First-principles data

Calculations on a-Sn12Ge29Si9Te50 with r2SCAN+rVV10 (remark: a learned potential made the glass) yield a c_v (harmonic, 100 K) of 0.186 J/g·K, a c_v (harmonic, 150 K) of 0.212 J/g·K, a c_v (harmonic, 200 K) of 0.224 J/g·K, a c_v (harmonic, 250 K) of 0.231 J/g·K, a c_v (harmonic, 300 K) of 0.235 J/g·K and a c_v (harmonic, 400 K) of 0.239 J/g·K. Calculations on amorphous Ta49Ti34B17 with r²SCAN (remark: a learned potential made the glass) yield a c_v (harmonic, 500 K) of 0.223 J/g·K and a c_v (harmonic, 600 K) of 0.226 J/g·K. Calculations on a-Si0.35Al0.26Mg0.23B0.16O0.669N0.594 with r2SCAN+rVV10 (remark: a learned potential made the glass) yield a c_v (harmonic, 100 K) of 0.232 J/g·K, a c_v (harmonic, 150 K) of 0.403 J/g·K, a c_v (harmonic, 200 K) of 0.554 J/g·K, a c_v (harmonic, 250 K) of 0.681 J/g·K, a c_v (harmonic, 300 K) of 0.785 J/g·K and a c_v (harmonic, 400 K) of 0.938 J/g·K. With r2SCAN+rVV10, we obtain for a-(TiO2)0.556(Ta2O5)0.235(BaO)0.21 (remark: a learned potential made the glass) a c_v (harmonic, 500 K) of 0.457 J/g·K and a c_v (harmonic, 600 K) of 0.473 J/g·K. Calculations on Fe59Cr9B32 metallic glass with r²SCAN (remark: a learned potential made the glass) yield a c_v (harmonic, 500 K) of 0.558 J/g·K and a c_v (harmonic, 600 K) of 0.572 J/g·K. Calculations on a-Si0.65La0.3Al0.05O1.35N0.317 with r2SCAN+rVV10 (remark: a learned potential made the glass) yield a c_v (harmonic, 500 K) of 0.625 J/g·K and a c_v (harmonic, 600 K) of 0.659 J/g·K. Calculations on amorphous Co56B35Si9 with r²SCAN (remark: a learned potential made the glass) yield a c_v (harmonic, 500 K) of 0.581 J/g·K and a c_v (harmonic, 600 K) of 0.597 J/g·K. Calculations on a-(HfO2)0.51(TiO2)0.27(SiO2)0.22 with r2SCAN+rVV10 (remark: a learned potential made the glass) yield a c_v (harmonic, 500 K) of 0.454 J/g·K and a c_v (harmonic, 600 K) of 0.473 J/g·K. With r2SCAN+rVV10, we obtain for a-(SiO2)0.667(Na2O)0.233(K2O)0.1 (remark: a learned potential made the glass; the cells have voids) a c_v (harmonic, 100 K) of 0.370 J/g·K, a c_v (harmonic, 150 K) of 0.526 J/g·K, a c_v (harmonic, 200 K) of 0.642 J/g·K, a c_v (harmonic, 250 K) of 0.733 J/g·K, a c_v (harmonic, 300 K) of 0.805 J/g·K and a c_v (harmonic, 400 K) of 0.911 J/g·K. Calculations on a-(Ta2O5)0.25(BaO)0.387(TiO2)0.212(GeO2)0.15 with r2SCAN+rVV10 (remark: a learned potential made the glass) yield a c_v (harmonic, 100 K) of 0.161 J/g·K, a c_v (harmonic, 150 K) of 0.225 J/g·K, a c_v (harmonic, 200 K) of 0.274 J/g·K, a c_v (harmonic, 250 K) of 0.310 J/g·K, a c_v (harmonic, 300 K) of 0.338 J/g·K and a c_v (harmonic, 400 K) of 0.374 J/g·K. Calculations on a-Si0.75Zr0.25O1.607N0.262 with r2SCAN+rVV10 (remark: a learned potential made the glass) yield a c_v (harmonic, 500 K) of 0.788 J/g·K and a c_v (harmonic, 600 K) of 0.835 J/g·K. Calculations on a-Si0.73Mg0.27O0.399N0.888 with r2SCAN+rVV10 (remark: a learned potential made the glass) yield a c_v (harmonic, 500 K) of 0.989 J/g·K and a c_v (harmonic, 600 K) of 1.05 J/g·K. Calculations on a-Si0.66B0.34O1.495N0.223 with r2SCAN+rVV10 (remark: a learned potential made the glass; the cells have voids) yield a c_v (harmonic, 100 K) of 0.259 J/g·K, a c_v (harmonic, 150 K) of 0.412 J/g·K, a c_v (harmonic, 200 K) of 0.546 J/g·K, a c_v (harmonic, 250 K) of 0.663 J/g·K, a c_v (harmonic, 300 K) of 0.763 J/g·K and a c_v (harmonic, 400 K) of 0.922 J/g·K. With r2SCAN+rVV10, we obtain for a-(ZnO)0.519(In2O3)0.244(Ga2O3)0.237 (remark: a learned potential made the glass) a c_v (harmonic, 100 K) of 0.199 J/g·K, a c_v (harmonic, 150 K) of 0.285 J/g·K, a c_v (harmonic, 200 K) of 0.351 J/g·K, a c_v (harmonic, 250 K) of 0.399 J/g·K, a c_v (harmonic, 300 K) of 0.435 J/g·K and a c_v (harmonic, 400 K) of 0.479 J/g·K. With r2SCAN+rVV10, we obtain for a-(SiO2)0.61(ZrO2)0.21(GeO2)0.18 (remark: a learned potential made the glass) a c_v (harmonic, 100 K) of 0.232 J/g·K, a c_v (harmonic, 150 K) of 0.351 J/g·K, a c_v (harmonic, 200 K) of 0.448 J/g·K, a c_v (harmonic, 250 K) of 0.527 J/g·K, a c_v (harmonic, 300 K) of 0.592 J/g·K and a c_v (harmonic, 400 K) of 0.687 J/g·K. With r2SCAN+rVV10, we obtain for a-As15Se85 (remark: a learned potential made the glass) a c_v (harmonic, 500 K) of 0.313 J/g·K and a c_v (harmonic, 600 K) of 0.314 J/g·K.